Simulation summary

Sr$_6$TeSe$_3$S$_2$ (C2/m, #12); r2SCAN+rVV10; bulk modulus K: 46 GPa
azoimide (Cc, #9); r2SCAN+rVV10; bulk modulus K: 13 GPa
zirconium arsenide Zr$_4$As$_5$ (P$\bar{3}$m1, #164); r²SCAN; bulk modulus K: 100 GPa
cesium rubidium protactinium oxide CsRb$_2$PaO$_4$ (C2/m, #12); r²SCAN; bulk modulus K: 36 GPa
Sr$_3$AgZn intermetallic (P2$_1$/m, #11); GGA-PBEsol; bulk modulus K: 23 GPa
zinc aluminate spinel (Fd$\bar{3}$m, #227); r²SCAN; bulk modulus K: 213 GPa [experiment: bulk modulus = 201.7 GPa (gahnite, powder, isothermal, third-order Birch-Murnaghan, unusually high K' = 7.62)]
InAl$_2$P$_2$Bi (Cm, #8); DFT-LDA; bulk modulus K: 67 GPa
K$_2$Cd(SeO$_4$)$_2$·2H$_2$O (P$\bar{1}$, #2); r²SCAN; bulk modulus K: 34 GPa
Co$_5$Pt$_4$ intermetallic (I4/mmm, #139); r²SCAN; bulk modulus K: 228 GPa
ordered ZrSe$_{0.5}$S$_{0.5}$ (Ama2, #40); PET-OMat-S (machine-learned potential); bulk modulus K: 58 GPa
TlHgAsS$_3$ (Cmce, #64); r2SCAN+rVV10; bulk modulus K: 28 GPa
CaLaCu$_4$ intermetallic (Imm2, #44); PET-OMat-S (machine-learned potential); bulk modulus K: 58 GPa
La$_2$PdNiBi$_2$ intermetallic (P$\bar{6}$m2, #187); GGA-PBEsol; bulk modulus K: 79 GPa
InGeS3 (P-31m); r2SCAN+rVV10; bulk modulus K: 35 GPa
Pd9Ag2Au (P4/mmm); r²SCAN; bulk modulus K: 163 GPa
half-Heusler TbPtSb; r²SCAN; bulk modulus K: 109 GPa
ordered MnAl$_{0.5}$In$_{0.5}$ (P4/mmm, #123); HSE; bulk modulus K: 65 GPa
Sr$_3$Ga$_2$(SeO$_3$)$_6$ (R$\bar{3}$c, #167); r²SCAN; bulk modulus K: 57 GPa
Sr$_2$Ag$_4$InSn$_3$ intermetallic (P$\bar{4}$m2, #115); r²SCAN; bulk modulus K: 57 GPa
TiRh4Zn2In (P4/mmm); r²SCAN; bulk modulus K: 196 GPa
ordered RhGa$_{0.5}$Al$_{0.5}$ (Fm$\bar{3}$m, #225); r²SCAN; bulk modulus K: 216 GPa
CrIr$_4$ intermetallic (I4/m, #87); r²SCAN; bulk modulus K: 314 GPa
Zr2Mn3Al (C2/m); r²SCAN; bulk modulus K: 89 GPa
NaHSeO4 (P21/c); r²SCAN; bulk modulus K: 28 GPa
Ruddlesden-Popper dibarium stannate (I4/mmm, #139); r²SCAN; bulk modulus K: 110 GPa
CuInSn (F-43m); r²SCAN; bulk modulus K: 73 GPa
dizirconium silicide (P$\bar{6}$2m, #189); r²SCAN; bulk modulus K: 130 GPa
W5Mo7 (P2/m); PET-OMat-S (machine-learned potential); bulk modulus K: 267 GPa
ordered BaFe$_2$As$_{0.5}$P$_{1.5}$ (Amm2, #38); r²SCAN; bulk modulus K: 63 GPa
ordered Cd$_{0.75}$Hg$_{0.25}$S$_{0.75}$Se$_{0.25}$ (P3m1, #156); PET-OMAD-S+D3(BJ) (machine-learned potential); bulk modulus K: 63 GPa
DySBr (Pmmn, #59); r2SCAN+rVV10; bulk modulus K: 27 GPa
Mn$_2$ZrAl intermetallic (Fm$\bar{3}$m, #225); r²SCAN; bulk modulus K: 86 GPa